Crystal, Symmetry, Functional, Result
GaTaPd2, P4/mmm, r²SCAN, field gradient Vzz (Pd) 1.71 ×10²¹ V/m²; field gradient's asymmetry (Pd) 0.00; quadrupole coupling size (Pd) 27.3 MHz; highest NQR line (Pd) 8.20 MHz; field gradient Vzz (Ga) -1.50 ×10²¹ V/m²; field gradient's asymmetry (Ga) 0.00
NaAgCd2Cl6, C2/c, r²SCAN+rVV10, field gradient Vzz (Cd) -8.31 ×10²¹ V/m²; field gradient's asymmetry (Cd) 0.82
AuAsO4, C2/c, r²SCAN, field gradient Vzz (As) 1.32 ×10²¹ V/m²; field gradient's asymmetry (As) 0.62; quadrupole coupling size (As) 9.90 MHz; highest NQR line (As) 5.26 MHz
potassium diuranate, P21/c, r²SCAN, field gradient Vzz (K) -0.97 ×10²¹ V/m²; field gradient's asymmetry (K) 0.97; quadrupole coupling size (K) 1.42 MHz; highest NQR line (K) 0.812 MHz; field gradient Vzz (U) -65.6 ×10²¹ V/m²; field gradient's asymmetry (U) 0.68
AuCuSe2, C2/m, r²SCAN+rVV10, field gradient Vzz (Cu) -1.49 ×10²¹ V/m²; field gradient's asymmetry (Cu) 0.87; quadrupole coupling size (Cu) 7.93 MHz; highest NQR line (Cu) 4.44 MHz; field gradient Vzz (Se) 12.3 ×10²¹ V/m²; field gradient's asymmetry (Se) 0.13
AsPO5, P212121, r²SCAN, field gradient Vzz (As) 5.02 ×10²¹ V/m²; field gradient's asymmetry (As) 0.71; quadrupole coupling size (As) 37.8 MHz; highest NQR line (As) 20.4 MHz; field gradient Vzz (P) 1.42 ×10²¹ V/m²; field gradient's asymmetry (P) 0.62
CrGaTl2O6, C2/m, r²SCAN, field gradient Vzz (Tl) -24.9 ×10²¹ V/m²; field gradient's asymmetry (Tl) 0.26; field gradient Vzz (Ga) 4.78 ×10²¹ V/m²; field gradient's asymmetry (Ga) 0.03; quadrupole coupling size (Ga) 19.7 MHz; highest NQR line (Ga) 9.87 MHz
SnAg2AsS4, P1, r²SCAN, field gradient Vzz (Sn) -7.94 ×10²¹ V/m²; field gradient's asymmetry (Sn) 0.48; field gradient Vzz (As) -13.0 ×10²¹ V/m²; field gradient's asymmetry (As) 0.16; quadrupole coupling size (As) 97.9 MHz; highest NQR line (As) 49.2 MHz
Zr3Rh2PdZnAl2, Amm2, r²SCAN, field gradient Vzz (Zn) 2.31 ×10²¹ V/m²; field gradient's asymmetry (Zn) 0.30; quadrupole coupling size (Zn) 6.83 MHz; highest NQR line (Zn) 2.01 MHz; field gradient Vzz (Al) 1.02 ×10²¹ V/m²; field gradient's asymmetry (Al) 0.46
AuRb3S2, R-3c, r²SCAN+rVV10, field gradient Vzz (Rb) 2.90 ×10²¹ V/m²; field gradient's asymmetry (Rb) 0.96; quadrupole coupling size (Rb) 9.37 MHz; highest NQR line (Rb) 5.35 MHz; field gradient Vzz (S) 10.3 ×10²¹ V/m²; field gradient's asymmetry (S) 0.00
AlV8Ta3, R3m, r²SCAN, field gradient Vzz (Al) 0.17 ×10²¹ V/m²; field gradient's asymmetry (Al) 0.00; quadrupole coupling size (Al) 0.609 MHz; highest NQR line (Al) 0.183 MHz
ScHf2ZrP4, P2/m, r²SCAN, field gradient Vzz (Sc) -0.23 ×10²¹ V/m²; field gradient's asymmetry (Sc) 0.36; quadrupole coupling size (Sc) 1.23 MHz; highest NQR line (Sc) 0.259 MHz; field gradient Vzz (Zr) -0.91 ×10²¹ V/m²; field gradient's asymmetry (Zr) 0.80